{"compound": "TiTaNbAl5", "space_group": "P4/mmm", "method": "PET-OMAD-S (machine-learned potential)", "min. optical phonon freq. at Γ (imag. as negative) [cm-1]": 131.7}